crystal & symmetry & theory & remark & result \\
\hline
Ca$_{6}$Co$_{3}$RhO$_{12}$ & P$\bar{1}$, triclinic & r2SCAN+U & - & energy above hull 27 meV/atom; density 4.64 g/cm³ \\
Rb2K3AtO6 & C2/m & DFT-r2SCAN & - & energy above hull 0.0 meV/atom; density 4.39 g/cm³; formation energy with spin-orbit coupling -1.203 eV/atom \\
KS$_{6}$Br & P$\bar{1}$, triclinic & r2SCAN+rVV10 & - & energy above hull 64 meV/atom; cohesive energy 3.04 eV/atom; density 2.27 g/cm³ \\
CsNaGa2H8 & R-3 & DFT-r2SCAN & - & energy above hull 5 meV/atom; cohesive energy 2.39 eV/atom; density 2.52 g/cm³ \\
K$_{2}$CuP$_{2}$O$_{7}$ & P$\bar{4}$2$_{1}$m, tetragonal & r2SCAN+U & - & energy above hull 0.0 meV/atom; density 2.94 g/cm³ \\
BaTbAgTe3 & Cmcm & r2SCAN+rVV10 & 4f levels left out & energy above hull 0.0 meV/atom; density 6.79 g/cm³; formation energy with spin-orbit coupling -1.482 eV/atom \\
Ca$_{2}$RhTaO$_{6}$ & P2$_{1}$/c, monoclinic & DFT-r2SCAN & - & energy above hull 2 meV/atom; cohesive energy 6.21 eV/atom; density 6.52 g/cm³; formation energy with spin-orbit coupling -2.749 eV/atom \\
Al(SH)S & Pm, monoclinic & r2SCAN+rVV10 & - & energy above hull 46 meV/atom; cohesive energy 3.87 eV/atom; density 1.98 g/cm³ \\
Ca$_{4}$Al$_{3}$CrSiBO$_{14}$ & P1, triclinic & r2SCAN+U & - & energy above hull 42 meV/atom; density 3.19 g/cm³ \\
Ti$_{3}$GeO$_{7}$ & P2$_{1}$/m, monoclinic & r2SCAN+U & - & energy above hull 83 meV/atom; density 4.19 g/cm³ \\
Li$_{2}$PdTeO$_{6}$ & Pnn2, orthorhombic & DFT-r2SCAN & - & energy above hull 5 meV/atom; cohesive energy 3.99 eV/atom; density 5.53 g/cm³; formation energy with spin-orbit coupling -1.332 eV/atom \\
AlAsS$_{4}$ & I$\bar{4}$, tetragonal & r2SCAN+rVV10 & - & energy above hull 80 meV/atom; cohesive energy 3.70 eV/atom; density 2.73 g/cm³ \\
Sc$_{2}$TeO$_{6}$ & P4$_{2}$/mnm, tetragonal & DFT-r2SCAN & - & energy above hull 11 meV/atom; cohesive energy 5.73 eV/atom; density 4.90 g/cm³; formation energy with spin-orbit coupling -2.677 eV/atom \\
Ba3Sb2O & Cmcm & r2SCAN+rVV10 & - & energy above hull 60 meV/atom; cohesive energy 4.25 eV/atom; density 5.51 g/cm³; formation energy with spin-orbit coupling -1.729 eV/atom \\
Cs$_{2}$CdP$_{2}$O$_{7}$ & Pnma, orthorhombic & DFT-r2SCAN & - & energy above hull 0.0 meV/atom; cohesive energy 4.75 eV/atom; density 4.04 g/cm³ \\
RbMgAsS$_{3}$ & P2$_{1}$/m, monoclinic & r2SCAN+rVV10 & - & energy above hull 114 meV/atom; cohesive energy 3.46 eV/atom; density 2.96 g/cm³ \\
CeTeSe & Immm, orthorhombic & r2SCAN+rVV10 & - & energy above hull 0.0 meV/atom; cohesive energy 4.94 eV/atom; density 6.52 g/cm³; formation energy with spin-orbit coupling -1.751 eV/atom; states at Fermi level with spin-orbit coupling 0.92 per eV per atom \\
Rb$_{3}$Bi$_{2}$NpSe$_{6}$ & C2/m, monoclinic & r2SCAN+rVV10 & - & energy above hull 0.0 meV/atom; cohesive energy 3.60 eV/atom; density 6.03 g/cm³; formation energy with spin-orbit coupling -1.142 eV/atom \\
KBaCuBr4 & P21/m & r2SCAN+rVV10 & - & energy above hull 29 meV/atom; cohesive energy 3.62 eV/atom; density 4.28 g/cm³ \\
Ba8BiAs3I4 & R-3m & r2SCAN+rVV10 & - & energy above hull 9 meV/atom; cohesive energy 3.91 eV/atom; density 4.98 g/cm³; formation energy with spin-orbit coupling -1.695 eV/atom \\
VAtO$_{5}$ & Cc, monoclinic & r2SCAN+rVV10 & - & energy above hull 39 meV/atom; density 6.02 g/cm³; formation energy with spin-orbit coupling -1.341 eV/atom \\
NaIn3Cl4 & Pmn21 & r2SCAN+rVV10 & - & energy above hull 107 meV/atom; cohesive energy 2.98 eV/atom; density 3.46 g/cm³ \\
FeTaMoO6 & P42nm & r2SCAN+U & - & energy above hull 51 meV/atom; density 6.94 g/cm³; formation energy with spin-orbit coupling -2.359 eV/atom \\
SrGeIrO$_{6}$ & P$\bar{3}$1c, trigonal & DFT-r2SCAN & - & energy above hull 4 meV/atom; cohesive energy 5.03 eV/atom; density 6.16 g/cm³; formation energy with spin-orbit coupling -1.726 eV/atom \\
Sr2CoIrO6 & P-1 & r2SCAN+U & - & energy above hull 0.0 meV/atom; density 7.04 g/cm³; formation energy with spin-orbit coupling -2.040 eV/atom \\
AlW$_{4}$Se$_{8}$ & F$\bar{4}$3m, cubic & DFT-r2SCAN & - & energy above hull 79 meV/atom; cohesive energy 4.86 eV/atom; density 8.63 g/cm³; formation energy with spin-orbit coupling -0.558 eV/atom \\
MgInGaS4 & Imma & DFT-r2SCAN & - & energy above hull 36 meV/atom; cohesive energy 3.71 eV/atom; density 3.89 g/cm³ \\
BaLa$_{2}$Ge$_{2}$S$_{8}$ & Cc, monoclinic & r2SCAN+rVV10 & - & energy above hull 0.0 meV/atom; cohesive energy 4.96 eV/atom; density 4.05 g/cm³ \\
trigonal RuRb$_2$F$_6$ & P$\bar{3}$m1, no. 164 & DFT-r2SCAN & - & energy above hull 0.0 meV/atom; cohesive energy 4.06 eV/atom; density 4.40 g/cm³ \\
denningite-type MnTe$_{2}$O$_{5}$ & - & r2SCAN+U & - & energy above hull 3 meV/atom; density 5.14 g/cm³; formation energy with spin-orbit coupling -1.423 eV/atom \\
CaAcCr2O8 & I-4m2 & r2SCAN+U & - & energy above hull 45 meV/atom; density 4.59 g/cm³; formation energy with spin-orbit coupling -2.595 eV/atom \\
Rb2PoAt6 & I4/m & r2SCAN+rVV10 & - & energy above hull 0.0 meV/atom; density 6.49 g/cm³; formation energy with spin-orbit coupling -0.670 eV/atom \\